Calculated properties

We ran DFT-HSE06 on a (001)-oriented surface of K2HgCl4·H2O [Pbam] (HgO-terminated, with 2 Cl beneath, from the bulk band edges) and found that its surface ionization energy is 8.10 eV.
We ran r2SCAN+U on the V 2p3/2 core level of VMoO5 [P4/n] and found that its binding energy from the valence band top is 517.02 eV.
We ran r2SCAN+rVV10 on cubic BaO(100)/monoclinic Ba2Bi2O5(100) and found that its work of separation is 0.391 J/m², its shortest distance across is 2.22 Å and its interface dipole is -1.04 eV.
When TbLa2Cs3S6 [C2/m] is calculated with r2SCAN+rVV10, the electron effective mass is 0.55 m_e.
When NbTaSc2Ge2 [P-4m2] is calculated with LAK, the formation energy is -0.62 eV/atom.
We ran r2SCAN+rVV10 on Sr2CeThP4 [P2/m] and found that its elastic constant (C46) is 15.4 GPa.
We ran DFT-r2SCAN on Ti2Sc2O7 [C2/m] and found that its density is 3.43 g/cm³ and its cohesive energy is 6.95 eV/atom.
We ran HSE06+BSE on C6H5N3OS [P21] (at 2 GPa) and found that its binding energy of the lowest direct exciton is 2.121 eV and its energy of the lowest bright exciton is 2.559 eV.
When Al9Ir2Ca [I41/amd] is calculated with DFT-r2SCAN, the bulk modulus is 118 GPa.
We ran DFT-r2SCAN on Ga8Cu3Ni2 [Cmmm] and found that its plasma frequency is 7.19 eV, its rms Fermi velocity is 10.3 ×10⁵ m/s, its resistivity times mean free path is 9.99 ×10⁻¹⁶ Ω m², its lowest plasma frequency is 6.91 eV, its highest plasma frequency is 7.52 eV and its resistivity times mean free path along best axis is 9.23 ×10⁻¹⁶ Ω m².
When TaV3Co4Si4 [Pm] is calculated with M11-L, the density of states within about 0.4 eV of the Fermi level is 0.466 states/eV per atom.
When nickel replacing silicon in gupeiite (triiron silicide) (on 1 of 8 sublattice sites) is calculated with DFT-PBEsol, the substitution energy is 2.07 eV.
We ran DFT-r2SCAN on Zn4Au2Pt3Rh3 [I4/mmm] (remark: without LO-TO splitting) and found that its highest zone-center phonon is 240 cm-1.
When Al3GaPAs2Sb [P1] is calculated with optB88-vdW, the hole mass (harmonic mean over directions) is 0.197 m_e and the energy of mixing from Ga4PAs2Sb and Al4PAs2Sb in the I-4 structure is 2.687 meV/atom.
When germanium diarsenide (GeAs2) [Pbam] is calculated with r2SCAN + SOC (remark: The undoped crystal's own electrons and holes change the coefficient by 10 μV/K or more up to 10¹⁸ per cm³ at 900 K, and the second set's often at heavier doping and lower temperature too. Those values hang on the gap, and on giving electrons and holes the same relaxation time. r2SCAN usually makes a gap too narrow. HSE06 gives these bands a gap of 1.24 eV), the undoped conductivity over relaxation time (a, 600 K) is 0.00042 ×10¹⁸ per Ω m s, the undoped conductivity over relaxation time (a, 900 K) is 0.016 ×10¹⁸ per Ω m s, the undoped conductivity over relaxation time (b, 600 K) is 0.00042 ×10¹⁸ per Ω m s, the undoped conductivity over relaxation time (b, 900 K) is 0.020 ×10¹⁸ per Ω m s, the undoped conductivity over relaxation time (c, 600 K) is 0.00096 ×10¹⁸ per Ω m s and the undoped conductivity over relaxation time (c, 900 K) is 0.045 ×10¹⁸ per Ω m s.
We ran r2SCAN-L on trinickel silicide (Ni3Si) [Pm-3m] and found that its density of states within about 0.2 eV of the Fermi level is 0.581 states/eV per atom and its mean Fermi velocity is 1.491 10⁵ m/s.
When zircon-type HfSiO4(100)/tetragonal AgInSe2(101) is calculated with r2SCAN+rVV10, the work of separation is 0.44 J/m², the shortest distance across is 2.22 Å and the interface dipole is -0.04 eV.
We ran DFT-r2SCAN on Ca3Ga4 [Immm] and found that its elastic constant (C11) is 33.6 GPa, its elastic constant (C12) is 37.5 GPa, its elastic constant (C13) is 36.6 GPa, its elastic constant (C22) is 100 GPa, its elastic constant (C23) is 21.4 GPa and its elastic constant (C33) is 86.7 GPa.
We ran r2SCAN + SOC on Pt2Co [Pnma] and found that its magnetic anisotropy constant is 0.78 MJ/m³, its magnetic anisotropy energy is 0.21 meV per magnetic atom, its magnetic anisotropy field is 2.5 T, its magnetic hardness parameter is 1.27 and its spin magnetisation is 0.78 T.
When Ni6ZrSi4 [P-6m2] is calculated with r2SCAN+rVV10, the formation energy is -0.68 eV/atom.
When sulfur replacing nitrogen in YCN2F [P21/m] (at (0.56, 0.25, 0.78) on a 2e lattice site) is calculated with r2SCAN with HSE06 band edges, the transition level above valence band (+1/0) is 2.79 eV, the transition level below conduction band (+1/0) is 1.76 eV, the transition level above valence band (0/-1) is 3.01 eV and the transition level below conduction band (0/-1) is 1.55 eV.
We ran DFT-r2SCAN on YIr2Ga3 [Cmcm] and found that its mean Bader basin volume (Y) is 15.7 Å³, its mean Bader basin volume (Ir) is 22.1 Å³ and its mean Bader basin volume (Ga) is 14.6 Å³.
When Mn2MgN2 [C2/m] is calculated with DFT-HSE06, the computed band gap is 0.00 eV.
We ran r2SCAN + SOC on Ni7Co2 [P-31m] and found that its spin magnetisation is 1.07 T.
When a-Ga–Sn–Si–O (19.4 at.% Ga, 12.4 at.% Sn, 4.8 at.% Si and 63.4 at.% O) is calculated with r2SCAN with HSE06's shift (remark: a learned potential made the glass), the refractive index at 633 nm is 1.915.
We ran r2SCAN+rVV10 on P6/mmm YGa2(0001) on F-43m InAs(111)A and found that its shortest distance across is 2.66 Å and its interface dipole is -1.09 eV.
When VAl2S4 [Pnma] is calculated with r2SCAN+rVV10, the density is 3.01 g/cm³, the energy above competing phases is -9 meV/atom and the cohesive energy is 4.82 eV/atom.
When Au5Sr [P6/mmm] is calculated with DFT-r2SCAN, the rms displacement along one axis at 0 K (Sr) is 0.050 Å and the rms displacement along one axis at 0 K (Au) is 0.036 Å.
We ran r2SCAN+rVV10 on Ba3NiScSiO4 [P4/nmm] and found that its magnetic moment is 0.00 μB/atom.
When Sc6SnGeSe4 [C2/m] is calculated with DFT-r2SCAN, the formation energy is -1.50 eV/atom.
We ran DFT-r2SCAN on D03 NiFe3 and found that its mean Bader basin volume (Fe) is 11.4 Å³ and its mean Bader basin volume (Ni) is 12.3 Å³.
We ran DFT-r2SCAN on Sn2AuAg [P21/m] and found that its field gradient Vzz (Ag) is 5.88 ×10²¹ V/m².